Compound & Symmetry & System & Theory & Remark & Result \\
\hline
Y-Ir-In compound YIrIn & C2/m & - & r2SCAN & - & mean density of states in a window of roughly ±0.2 eV centred on EF 0.464 states/eV per atom; arithmetic mean of the Voigt and Reuss shear moduli 30.90 GPa; E_VRH 82.77 GPa; Hill-averaged Poisson ratio 0.340; longitudinal sound velocity vl (polycrystalline) 3.589 km/s; isotropic aggregate VS 1.769 km/s \\
barium magnesium nickel phosphide (BaMgNi5P2) & P4/mmm & - & LDA & - & mean density of states in a window of roughly ±0.2 eV centred on EF 0.648 states/eV per atom \\
platinum zinc silicide (Pt2ZnSi2) & P-3m1 & at 8 GPa & HSEsol & - & mean density of states in a window of roughly ±0.2 eV centred on EF 0.215 states/eV per atom; C11 157.9 GPa; C12 296.5 GPa; C13 194.0 GPa; C33 294.2 GPa; C44 44.83 GPa \\
Ti3NbRu3Co & Amm2 & - & vdW-DF-cx & - & mean density of states in a window of roughly ±0.2 eV centred on EF 0.674 states/eV per atom; spin polarization around the Fermi energy 22.10 %; largest single-site spin moment (m_max) 1.036 μ_B \\
neptunium rhodium germanide (NpRh2Ge2) & I4/mmm & - & PBEsol+SOC & - & mean density of states in a window of roughly ±0.2 eV centred on EF 1.476 states/eV per atom; largest single-site spin moment (m_max) 3.281 μ_B; magnitude of the largest atomic orbital magnetic moment 3.290 μ_B \\
V3TiCN3 & Pm-3m & - & LAK & - & mean density of states in a window of roughly ±0.2 eV centred on EF 0.709 states/eV per atom \\
Nb-Zn compound Nb5Zn & P-62m & - & r2SCAN+SOC & - & mean density of states in a window of roughly ±0.2 eV centred on EF 1.240 states/eV per atom \\
Nb-In-Ga compound Nb6InGa & Pm-3 & - & PBEsol & doubtful: the cell's symmetry or starting geometry may have kept it from a lower structure & mean density of states in a window of roughly ±0.2 eV centred on EF 1.433 states/eV per atom \\
scandium nickel antimonide (ScNi2Sb) & P63/mmc & (11-20) surface plane, 10.5-Å-thick slab & PBEsol & - & mean density of states in a window of roughly ±0.2 eV centred on EF 0.618 states/eV per atom \\
BaCuAg2In & I4mm & +3% uniaxial strain along [001], other dimensions held & BEEF-vdW & - & mean density of states in a window of roughly ±0.2 eV centred on EF 0.538 states/eV per atom \\
calcium silver copper silicide (CaAgCuSi2) & - & thin (100)-oriented layer, thickness ≈ 8 Å, Zn substituted for the outermost Ag & r2SCAN & - & mean density of states in a window of roughly ±0.2 eV centred on EF 0.354 states/eV per atom \\
1T-NbSe2 & - & under uniaxial strain of -2.4% in the [1-100] direction & r2SCAN+D3(BJ) & - & mean density of states in a window of roughly ±0.2 eV centred on EF 0.552 states/eV per atom; average electron speed at the Fermi level 4.857 10⁵ m/s; strain energy per atom 4.875 meV atom⁻¹; uniaxial stress (+ tensile, − compressive) -3.123 GPa \\
D0a Pt3Nb & - & -1% (100) biaxial strain & r2SCAN & - & mean density of states in a window of roughly ±0.2 eV centred on EF 0.560 states/eV per atom; strain energy per atom 4.934 meV atom⁻¹; average of the two in-plane principal stresses (tension taken as positive) -5.051 GPa \\
Y-Pt-Cd-Ga compound Y2Pt4CdGa & P-3m1 & - & PBEsol & - & mean density of states in a window of roughly ±0.2 eV centred on EF 0.434 states/eV per atom \\
silver tin antimonide (AgSnSb) & P3m1 & -0.5% (0001) biaxial strain & HSE06 & - & mean density of states in a window of roughly ±0.2 eV centred on EF 0.357 states/eV per atom; average electron speed at the Fermi level 9.446 10⁵ m/s \\
scandium gallium nitride (Sc6Ga2N) & Fm-3m & (1 1 1) surface plane, 15.0-Å-thick slab & HSE06 & - & mean density of states in a window of roughly ±0.2 eV centred on EF 0.642 states/eV per atom \\
Cu2STe & P-4m2 & +2.4% biaxial strain in (100), no Poisson relaxation & HSE06 & - & mean density of states in a window of roughly ±0.2 eV centred on EF 0.472 states/eV per atom; average electron speed at the Fermi level 5.738 10⁵ m/s \\
barium gold germanide (BaAu3Ge) & I4mm & - & r2SCAN & - & mean density of states in a window of roughly ±0.2 eV centred on EF 0.429 states/eV per atom \\
TaCo4Cu & F-43m & +4.5% biaxial strain in the (001) plane, other dimensions held & r2SCAN & - & mean density of states in a window of roughly ±0.2 eV centred on EF 0.951 states/eV per atom; spin polarization around the Fermi energy -56.76 %; largest single-site spin moment (m_max) 1.679 μ_B \\
Sn2As2Te5 & Cm & - & HSE06 & doubtful & mean density of states in a window of roughly ±0.2 eV centred on EF 0.141 states/eV per atom \\
V-Fe compound VFe2 & I4/mmm & - & TPSS & doubtful & mean density of states in a window of roughly ±0.2 eV centred on EF 0.611 states/eV per atom; average electron speed at the Fermi level 3.731 10⁵ m/s; spin polarization around the Fermi energy 4.90 %; largest single-site spin moment (m_max) 2.184 μ_B \\
barium tin nitride (Ba3SnN) & P63/mmc & (11-20) surface plane, 15.1-Å-thick slab & HSE06 & - & mean density of states in a window of roughly ±0.2 eV centred on EF 0.714 states/eV per atom \\
La-Fe compound LaFe & R-3m & (11-20) surface plane, 3.9-Å-thick slab & HSE06 & - & mean density of states in a window of roughly ±0.2 eV centred on EF 0.502 states/eV per atom; spin polarization around the Fermi energy -18.84 % \\
AlGaNAs & Pmn21 & - & PBEsol+D4 & - & mean density of states in a window of roughly ±0.2 eV centred on EF 0.101 states/eV per atom \\
Sc-Pd-Al compound Sc5Pd4Al & P4/mmm & (1 1 0) surface plane, 7.0-Å-thick slab & r2SCAN & - & mean density of states in a window of roughly ±0.2 eV centred on EF 0.678 states/eV per atom \\
Mo-Cu compound MoCu & P4/mmm & (1 1 0) surface plane, 5.4-Å-thick slab & HSE06 & - & mean density of states in a window of roughly ±0.2 eV centred on EF 0.926 states/eV per atom \\
Co4Pd3Ir & Immm & - & SCAN+rVV10 & - & mean density of states in a window of roughly ±0.2 eV centred on EF 0.777 states/eV per atom; spin polarization around the Fermi energy -40.99 %; largest single-site spin moment (m_max) 2.104 μ_B \\
yttrium hafnium antimonide (YHfSb) & - & thin (100)-oriented layer, ≈8-Å-thick layer with the outermost Y substituted by Sc, indices in the ordered crystal's lattice basis & PBEsol & - & mean density of states in a window of roughly ±0.2 eV centred on EF 1.258 states/eV per atom \\
Nb-W-Mo compound Nb2WMo6 & C2/m & (1 1 0) surface plane, 8.4-Å-thick slab & r2SCAN+SOC & - & mean density of states in a window of roughly ±0.2 eV centred on EF 0.829 states/eV per atom \\
Pd6Au2Ag & C2/m & (001) surface, 7.9 Å film & PBEsol & - & mean density of states in a window of roughly ±0.2 eV centred on EF 1.264 states/eV per atom \\
silver telluride (Ag3Te) & P63/mmc & (10-11) surface plane, 10.6-Å-thick slab & WC & - & mean density of states in a window of roughly ±0.2 eV centred on EF 0.192 states/eV per atom \\
Au-Ga-Sn compound Au2GaSn2 & Cmc21 & - & HSE06 & - & mean density of states in a window of roughly ±0.2 eV centred on EF 0.221 states/eV per atom \\